DFT results

According to r²SCAN, GaAlIn3PAs4 (space group C2) (-3% biaxial strain in the (100) plane) has an E(ε) − E(0) of 15.08 meV atom⁻¹ and a ⟨σ_∥⟩ (tension positive) of -3.234 GPa.
According to r²SCAN, hafnium titanate (space group P2/c) has a main Raman peak position of 188 cm^-1, an area fraction of the most intense Raman line in per cent of 18, a differential Raman cross section per unit volume of the strongest line of 290 ×10⁻⁹ per cm per sr, a total Raman scattering efficiency of 1600 ×10⁻⁹ per cm per sr and an orientationally averaged clamped-ion permittivity of 5.46.
According to r2SCAN+U, Ba2NpMoO6 (space group C2/m) has an energy above the convex hull of 0.0 meV atom⁻¹, a crystal density of 7.66 g/cm³ and a formation energy per atom including spin-orbit coupling of -3.101 eV per atom.
According to r2SCAN+rVV10, AlGeTe3 (space group P-31m) has a first-neighbor distance r(Ge–Ge) of 2.38 angstrom, a minimum Ge–Te interatomic distance of 2.58 angstrom and a minimum Al–Te interatomic distance of 2.84 angstrom.